DFT results

With r2SCAN+U+rVV10 shifted to the HSE06 gap, we obtain for Na2AgNiBr6 (space group P1) a n(0) of 2.67, an ion-clamped dielectric constant of 7.11, a refractive index at a wavelength of 589 nm of 1.51, a birefringence Δn at long wavelengths of 0.864, a refractive-index anisotropy at 589 nm of 0.649 and a direct-transition absorption onset at α = 1 × 10⁴ cm⁻¹ of 0.86 eV.
With r2SCAN shifted to the HSE06 gap, we obtain for Cs3O5Rb3Zn2 (space group Cm) a n(0) of 1.80, an ion-clamped dielectric constant of 3.22, a refractive index at a wavelength of 589 nm of 1.85, a birefringence Δn at long wavelengths of 0.062, a refractive-index anisotropy at 589 nm of 0.085 and an Abbe number (ν_d) of 18.
Calculations on Cd[B(OH)4]2·2H2O (space group P2/c) with r2SCAN+rVV10 shifted to the HSE06 gap yield a n(0) of 1.56, an ion-clamped dielectric constant of 2.43, a refractive index at a wavelength of 589 nm of 1.57, a birefringence Δn at long wavelengths of 0.008, a refractive-index anisotropy at 589 nm of 0.008 and an Abbe number (ν_d) of 81.
With r2SCAN+U shifted to the HSE06 gap, we obtain for Li2O6V3 (space group P1) a n(0) of 2.35, an ion-clamped dielectric constant of 5.50, a refractive index at a wavelength of 589 nm of 3.81, a birefringence Δn at long wavelengths of 0.745, a refractive-index anisotropy at 589 nm of 3.413 and a direct-transition absorption onset at α = 1 × 10⁴ cm⁻¹ of 2.09 eV.
Calculations on 3BS (H2O8Pb4S) with r2SCAN+rVV10 shifted to the HSE06 gap yield a n(0) of 2.03, an ion-clamped dielectric constant of 4.13, a refractive index at a wavelength of 589 nm of 2.09, a birefringence Δn at long wavelengths of 0.075, a refractive-index anisotropy at 589 nm of 0.087 and an Abbe number (ν_d) of 23. Measurements on H2O8Pb4S (P-1) find a refractive index of 2.1 (powder).
Calculations on SrCa2Se3 (space group P-3m1) with r2SCAN+rVV10 shifted to the HSE06 gap yield a n(0) of 2.22, an ion-clamped dielectric constant of 4.92, a refractive index at a wavelength of 589 nm of 2.32, a birefringence Δn at long wavelengths of 0.002, a refractive-index anisotropy at 589 nm of 0.003 and an Abbe number (ν_d) of 16.
Calculations on BiCaIMg (space group R-3m) with r2SCAN shifted to the HSE06 gap + SOC yield a n(0) of 2.69, an ion-clamped dielectric constant of 7.25, a refractive index at a wavelength of 589 nm of 3.25, a birefringence Δn at long wavelengths of 0.069, a refractive-index anisotropy at 589 nm of 0.219 and a direct-transition absorption onset at α = 1 × 10⁴ cm⁻¹ of 1.81 eV.
With r2SCAN shifted to the HSE06 gap, we obtain for CoH6KSr (space group F-43m) a n(0) of 1.77, an ion-clamped dielectric constant of 3.15, a refractive index at a wavelength of 589 nm of 1.81, an Abbe number (ν_d) of 35, a direct-transition absorption onset at α = 1 × 10⁴ cm⁻¹ of 5.83 eV and a computed excess of the optical onset over the energy gap of 1.46 eV.
Calculations on RbPb2F5 (space group Immm) with r2SCAN shifted to the HSE06 gap yield a n(0) of 1.73, an ion-clamped dielectric constant of 2.99, a refractive index at a wavelength of 589 nm of 1.76, a birefringence Δn at long wavelengths of 0.025, a refractive-index anisotropy at 589 nm of 0.029 and an Abbe number (ν_d) of 33.
Calculations on Ag2F8Sr (space group I-4) with r2SCAN shifted to the HSE06 gap yield a n(0) of 1.75, an ion-clamped dielectric constant of 3.06, a refractive index at a wavelength of 589 nm of 1.80, a birefringence Δn at long wavelengths of 0.254, a refractive-index anisotropy at 589 nm of 0.290 and an Abbe number (ν_d) of 18.
Calculations on Br2O2Sr (space group C2/m) with r2SCAN+rVV10 shifted to the HSE06 gap yield a n(0) of 1.59, an ion-clamped dielectric constant of 2.52, a refractive index at a wavelength of 589 nm of 1.61, a birefringence Δn at long wavelengths of 0.098, a refractive-index anisotropy at 589 nm of 0.103 and an Abbe number (ν_d) of 45.
With r2SCAN+rVV10 shifted to the HSE06 gap, we obtain for C17H19IN2O (space group P-1) a n(0) of 1.89, an ion-clamped dielectric constant of 3.58, a refractive index at a wavelength of 589 nm of 2.02, a birefringence Δn at long wavelengths of 0.475, a refractive-index anisotropy at 589 nm of 0.676 and an Abbe number (ν_d) of 6.6.